Computed values

Compound & Symmetry & Functional & Power factor S²σ at optimal electron doping at 600 K for a relaxation time of 10 fs [μW/(cm K²)] & Maximum n-type power factor along the best axis at 600 K (τ = 10 fs) [μW/(cm K²)] & p-type power factor maximised over carrier concentration at 600 K for a 10 fs scattering time [μW/(cm K²)] & Best-axis power factor S²σ at optimal hole doping at 600 K for a relaxation time of 10 fs [μW/(cm K²)] & Inertial (conductivity) effective mass at 10²¹ electrons/cm³ and 600 K [m_e] & Thermopower at 600 K for electron doping of 10²¹ cm⁻³ within the constant scattering time approximation [μV/K] \\
\hline
Cs$_4$Ti$_3$S$_{14}$ & No. 15 & Boltzmann transport at a constant relaxation time (r2SCAN's bands fitted to HSE06's, with spin-orbit coupling) & 10.4 & 29.8 & 10.0 & 26.3 & 3.63 & -76.1 \\